DFT results

r2SCAN+U run on double perovskite Sr₂CrTaO₆ finished: magnetic moment = 0.00 μB per formula unit
DFT (r2SCAN) run on Zr-Ti-Fe compound Zr₃TiFe₈ [R3m, no. 160] finished: magnetic moment = 14.03 μB per formula unit